Computed values

At the r²SCAN level, La5PdZn4 (P4/mmm) shows a mean La Bader volume of 25.0 Å3, a mean Pd Bader volume of 28.2 Å3 and a mean Zn Bader volume of 26.9 Å3.
According to r²SCAN, Ti₅Si₂Sb₂ (Cmce) has a mean Ti Bader volume of 11.3 Å3, a mean Si Bader volume of 21.0 Å3 and a mean Sb Bader volume of 29.5 Å3.
At the r²SCAN level, Co14NiIr (P4/mmm) shows a mean Co Bader volume of 10.7 Å3, a mean Ni Bader volume of 11.3 Å3 and a mean Ir Bader volume of 16.6 Å3.
According to r²SCAN, Ti₃ZnGa₂ (P4/mmm) has a mean Ti Bader volume of 12.0 Å3, a mean Zn Bader volume of 18.4 Å3 and a mean Ga Bader volume of 19.2 Å3.
At the r²SCAN+rVV10 level, NH₄BAsO₄F (Cc) shows a mean N Bader volume of 14.1 Å3, a mean H Bader volume of 2.6 Å3, a mean B Bader volume of 1.1 Å3, a mean As Bader volume of 7.7 Å3, a mean O Bader volume of 15.3 Å3 and a mean F Bader volume of 15.1 Å3.
According to r²SCAN, Ti₅Sn₃Se (P6₃/mcm) has a mean Ti Bader volume of 12.2 Å3, a mean Sn Bader volume of 27.9 Å3 and a mean Se Bader volume of 20.6 Å3.
At the r²SCAN level, Y₃Co₇Cu₂ (R3̄m) shows a mean Y Bader volume of 14.6 Å3, a mean Co Bader volume of 15.3 Å3 and a mean Cu Bader volume of 13.7 Å3.
At the r²SCAN level, Mg₃Rh₃Ga₂ (Immm) shows a mean Mg Bader volume of 5.4 Å3, a mean Rh Bader volume of 24.8 Å3 and a mean Ga Bader volume of 14.7 Å3.